First-principles data

DFT-r2SCAN gives Li$_2$Tl$_2$PuS$_4$ in C2/m, monoclinic a mean atoms-in-molecules (AIM) charge on Li of 0.87 e, a mean atoms-in-molecules (AIM) charge on Tl of 0.62 e, a mean atoms-in-molecules (AIM) charge on Pu of 1.95 e and a mean atoms-in-molecules (AIM) charge on S of -1.23 e.
DFT (LDA) predicts that Ir$_2$Pt$_2$Zn in R$\bar{3}$m, rhombohedral has a magnetic moment per atom of 0.00 Bohr magnetons per atom.
PBEsol+U gives Rb$_2$VCl$_3$F in Immm, orthorhombic (+0.8% uniaxial strain parallel to [001]) (remark: not the ground state) a magnetic moment per atom of 0.43 Bohr magnetons per atom.
DFT-r2SCAN gives SrNi$_2$Cu$_4$ in I4/mmm, tetragonal a plasma frequency of 3.61 eV, a Fermi-surface rms average of v$_F$ of 3.56 ×10⁵ m/s, a resistivity–mean free path product (ρλ) of 14.3 ×10⁻¹⁶ Ω m², a smallest intraband plasma frequency of 3.04 eV, a maximum plasma frequency of 3.86 eV and a resistivity scaling figure of merit ρλ for the best axis of 12.3 ×10⁻¹⁶ Ω m².
DFT-r2SCAN gives LiAgRhF$_6$ in P$\bar{3}$1c, trigonal an average silver spin moment with its induced spin polarisation included of 0.45 μB and an average rhodium spin moment with its induced spin polarisation included of 0.55 μB.
DFT-r2SCAN gives baddeleyite-type NbON in P2$_1$/c, monoclinic a m$_n$* at 32° to the bc-plane normal of 1.1 m_0, a m$_e$*[010] of 1.5 m_0 and an electron m* at 32° relative to the c axis of 1.6 m_0.
MACE-MPA-0 (machine-learned potential) predicts that In$_2$CuVS$_4$ in Amm2, orthorhombic (remark: doubtful: it relaxed to a cell whose proportions differ from the given one's by over 8%) has an atomic volume of 23.0 Å³/atom.
DFT-r2SCAN gives the (001) surface of Al2Si2O7 in C2/c (ending in Al over 2 O, from the bulk band edges) a surface electron affinity (EA) of 0.91 eV.
DFT-r2SCAN predicts that Sc$_4$As$_3$S in Cmmm, orthorhombic has an electron–phonon coupling constant λ of 0.19, a partial λ of the lowest three phonon branches relative to λ$_{tot}$ of 8 %, a superconducting T$_c$ of 0.00 K, an anisotropic T$_c$ of 0.00 K, an electronic heat capacity coefficient renormalised by electron-phonon coupling of 5.3 mJ/(K² mol of formula units) and an electronic density of states N(E$_F$) for both spin directions of 0.24 per eV per atom.
DFT-r2SCAN predicts that Y$_4$RhAl$_{12}$ in Im$\bar{3}$m, cubic has an imaginary dielectric function ε$_2$ (interband only) at 3 eV of 16 and an imaginary dielectric function ε$_2$ (interband only) at 5 eV of 9.2.
r2SCAN+rVV10 gives PbSrPBr in R3m a strong optical absorption onset E$_{onset}$ at 10 μm⁻¹ of 2.557 eV, a power reflection coefficient at 589 nm of 27.23 %, a refractive index at 589 nm of 3.180, an imaginary part of the refractive index at 589 nm of 0.086, a refractive index at 193 nm of 0.977 and an imaginary part of the refractive index at 193 nm of 1.961.
DFT-r2SCAN gives CoGaV$_3$Se$_8$ in R3m, rhombohedral (300 K) a frequency ω at which the normalized cumulative κ$_L$ of 100 nm grains reaches 50% of 53 cm-1 and a frequency ω at which the normalized cumulative κ$_L$ of 100 nm grains reaches 90% of 90 cm-1.
r2SCAN+rVV10 gives TbPuPBr2 in P3m1 a phosphorus electric field gradient (V$_{zz}$) of 0.04 ×10²¹ V/m².
DFT-HSE06 gives TlSmMo$_2$O$_8$ in P4/nnc, tetragonal a high-frequency dielectric constant ε$_∞$ of 3.84, a n of 1.96, a Δn of 0.016, a reflectivity below the band gap of 0.105 and an electronic dipole polarizability of 21.6 Å³ per formula unit.
DFT-r2SCAN gives the (100) surface of Mg4Bi2N in I4/mmm (6.5 Å film) an electron work function of 4.20 eV.
DFT-r2SCAN predicts that CsNaZn$_2$P$_2$ in P4mm, tetragonal has a softest optical mode frequency at q = 0 (negative if unstable) of 62.10 cm-1.
r2SCAN+rVV10 predicts that Pr$_3$RuI$_3$ in P2$_1$/m, monoclinic has a plasma frequency of 0.35 eV, a Fermi-surface rms average of v$_F$ of 1.47 ×10⁵ m/s, a resistivity–mean free path product (ρλ) of 663 ×10⁻¹⁶ Ω m², a smallest intraband plasma frequency of 0.19 eV, a maximum plasma frequency of 0.52 eV and a resistivity scaling figure of merit ρλ for the best axis of 322 ×10⁻¹⁶ Ω m².
r2SCAN+U gives RbPu$_2$F$_7$ in Cmmm, orthorhombic a number of 4p electrons per rubidium atom in filled states of 6.0, a mean energy of the filled rubidium 4p states measured from the valence band edge of -11.17 eV, a number of 6d electrons per plutonium atom in filled states of 0.9, a mean energy of the filled plutonium 6d states measured from the valence band edge of -5.88 eV, a number of 5f electrons per plutonium atom in filled states of 5.2 and a mean energy of the filled plutonium 5f states measured from the valence band edge of -0.37 eV.
r2SCAN+D3(BJ) predicts that Li2TiI6 in No. 148 (on the lattice of Li2HfI6) has a computed band gap of 1.09 eV.
DFT-r2SCAN gives ScHfSnC in P$\bar{3}$m1, trigonal a formation energy from the elements of -0.82 eV/atom.
r2SCAN+rVV10 gives P3121 GeO2(10-10) on Cmcm Ta3N5(001), fit 2 a shortest interfacial contact distance of 1.81 Å.
DFT-HSE06 predicts that SrCaPd$_2$CuGe$_3$ in P1, triclinic (+1% uniaxial strain parallel to [001]) has a N(E) within ~0.4 eV of E$_F$ of 0.407 states/eV per atom, an energy difference ΔE with respect to the unstrained lattice of 0.486 meV atom⁻¹ and an axial stress under uniaxial loading (tensile positive) of 0.630 GPa.
DFT-PBEsol gives MgRh5 in R32 (-1.2% biaxial strain in the (0001) plane) a N(E) within ~0.2 eV of E$_F$ of 1.399 states/eV per atom, an energy difference ΔE with respect to the unstrained lattice of 5.187 meV atom⁻¹ and a ⟨σ$_∥$⟩ (tension positive) of -5.320 GPa.
DFT-HSE06 gives La2FeCrO6 in P21/c a maximum magnitude of the atomic-sphere moment μ(Fe) of 4.02 μB and a maximum magnitude of the atomic-sphere moment μ(Cr) of 2.36 μB.
r2SCAN+rVV10 predicts that In$_3$NpCl$_7$ in Cm, monoclinic has an E$_{hull}$ of 102 meV atom⁻¹, an atomization energy per atom of 3.56 eV/atom, a ρ$_{calc}$ of 4.29 g/cc and a ΔH$_f$ (incl. SOC) of -1.544 eV/atom.
DFT-r2SCAN gives ScHf$_2$CuAu$_2$Zn$_3$ in Amm2, orthorhombic a mean atoms-in-molecules (AIM) charge on Sc of 1.64 e, a mean atoms-in-molecules (AIM) charge on Hf of 1.73 e, a mean atoms-in-molecules (AIM) charge on Cu of -0.80 e, a mean atoms-in-molecules (AIM) charge on Au of -1.87 e and a mean atoms-in-molecules (AIM) charge on Zn of -0.18 e.
DFT-r2SCAN gives Sc$_5$Co$_2$Sb in I4/mcm, tetragonal a Curie point T$_c$ of 118 K, a mean-field critical temperature of 353 K, a Weiss constant θ of 353 K and a bandwidth of the spin-wave dispersion of 323 meV.
r2SCAN+rVV10 predicts that the platinum(100) [Fm$\bar{3}$m]/lithium hydride (100) [Fm$\bar{3}$m] interface, coincidence cell 2 has a shortest interfacial contact distance of 1.62 Å and an interface dipole (ID) of 2.71 eV.
DFT-r2SCAN gives SrPt$_2$Al$_5$ in Immm, orthorhombic an imaginary dielectric function ε$_2$ (interband only) at 3 eV of 13 and an imaginary dielectric function ε$_2$ (interband only) at 5 eV of 6.7.
DFT-r2SCAN predicts that Sr$_2$Ta$_2$O$_7$ in C2/m, monoclinic has a static k value of 9.7.
DFT-r2SCAN predicts that Rb$_2$(O$_2$)F$_2$ in P2$_1$/c, monoclinic has a computed band gap of 1.85 eV.
r2SCAN+rVV10 predicts that rock salt GaN(100) has a surface electron affinity E$_{ea}$ calculated with a semilocal XC functional of 3.48 eV and a VBM depth below vacuum (semi-local functional) of 4.84 eV. When GaN (P63mc) is measured, the surface ionisation energy is 7.5 eV (p-type; sum of electron affinity and band gap). When GaN (wurtzite, P63mc) is measured, the surface electron affinity is 4.2 eV.